DFT results

BiScZr2 in Cmcm
functional: PET-OMat-S (machine-learned potential)
conventional cell volume: 393.3 Å³
number of formula units Z: 4
volume per atom: 24.58 Å³

LiGa2ZrTa3O13 in P21
functional: HSE06
cell volume V: 441.2 Å³
number of atoms in the cell: 40
volume per atom: 11.03 Å³

Al3As5In3P in Cm
functional: PET-OMAD-S (machine-learned potential)
volume of the conventional unit cell (24 atoms): 598.0 Å³

BiLi2NbO6 in R-3
functional: r2SCAN
unit cell volume (hexagonal axes): 335.2 Å³
number of atoms in the cell: 30

KLaMoO4 in P4/nmm
functional: MACE-MPA-0 (machine-learned potential)
unit-cell volume: 221.6 Å³
number of atoms in the cell: 14
volume per atom: 15.83 Å³

zircon-type O8PbThV2 in I-4m2
functional: r2SCAN
cell volume V (24 atoms): 361.0 Å³
volume per atom: 15.04 Å³

H2Nb2Rh in I4/mmm
functional: PBE
unit cell volume: 107.2 Å³
number of atoms in the cell: 10

Al2GaP3 in Imm2
functional: PET-MAD-S 1.6 (machine-learned potential)
unit cell volume: 245.2 Å³
number of atoms in the cell: 12
volume per atom: 20.44 Å³

Co4Ge4Tb3 in Fmm2
functional: PBE
cell volume V (Z = 4): 765.6 Å³
volume per atom: 17.40 Å³

LaO4Y2 in Cmcm
functional: PBEsol
volume of the unit cell: 404.8 Å³
number of formula units Z: 4

CrWN2 in P-3m1
functional: PBE
remark: doubtful
volume of the unit cell: 36.86 Å³
number of formula units Z: 1

C4Mo2NbSi in P3m1
functional: SevenNet-l3i5 (machine-learned potential)
remark: doubtful: it relaxed to a cell whose proportions differ from the given one's by over 8%
conventional cell volume: 99.27 Å³
number of formula units Z: 1
volume per atom: 12.41 Å³

S2Se2SnTi in P3m1
functional: PBE+D3(BJ)
unit-cell volume: 132.3 Å³
number of formula units Z: 1

Hf3Pt4Si in Pm
functional: PET-MAD-S 1.6 (machine-learned potential)
conventional cell volume (Z = 1): 141.9 Å³

BNbO4 in I41/amd
functional: PBE
unit cell volume (24 atoms): 218.3 Å³
volume per atom: 9.095 Å³

AlAs3Mn3 in C2221
functional: r2SCAN+rVV10
volume of the conventional unit cell (28 atoms): 590.0 Å³

rock-salt CNb in Fm-3m
functional: r2SCAN
cell volume: 91.59 Å³
number of atoms in the cell: 8
volume per atom: 11.45 Å³

TlAgBiCl6 in C2
functional: r2SCAN+rVV10
volume of the conventional unit cell: 540.5 Å³
number of atoms in the cell: 18
volume per atom: 30.03 Å³

Rh2Sn2Sr in I4/mmm
functional: r2SCAN+SOC
unit cell volume: 226.7 Å³
number of formula units Z: 2

Hg2SnSe4 in I-4
functional: LDA
unit cell volume (14 atoms): 374.2 Å³

CoLuNiO4 in R3m
functional: PET-OMat-S (machine-learned potential)
unit-cell volume (hexagonal axes): 251.8 Å³
number of formula units Z: 3
volume per atom: 11.99 Å³

Li2MgSe2SiTe2 in Pc
functional: r2SCAN
cell volume V: 437.0 Å³
number of atoms in the cell: 16

orthorhombic BaO3Ti
functional: PET-OMat-S (machine-learned potential)
cell volume: 135.9 Å³
number of formula units Z: 2

BiIn2GaS6 in P21/m
functional: r2SCAN+D4
volume of the unit cell (20 atoms): 468.0 Å³

CrNb2O3 in P4/mmm
functional: r2SCAN
volume of the unit cell: 70.38 Å³
number of atoms in the cell: 6
volume per atom: 11.73 Å³

GaIn2PtZr4 in I4/mmm
functional: PBEsol
unit cell volume: 626.5 Å³
number of formula units Z: 4

V2SiGe3 in Amm2
functional: PBE
cell volume V: 172.7 Å³
number of atoms in the cell: 12
volume per atom: 14.40 Å³

Ca9CdSiAs10 in P-6
functional: r2SCAN+rVV10
unit-cell volume (Z = 1): 588.0 Å³

ordered Al0.25Sc0.5In0.25N in P2/m
functional: LDA
volume of the conventional unit cell (8 atoms): 85.37 Å³

C3NNb4 in Pm-3m
functional: LDA
volume of the unit cell (Z = 1): 86.16 Å³

BeHg4Se5 in I-4
functional: r2SCANh
cell volume (20 atoms): 523.6 Å³

CoPt2Ni in C2/m
functional: EAM (force field)
unit cell volume (Z = 2): 102.3 Å³
volume per atom: 12.78 Å³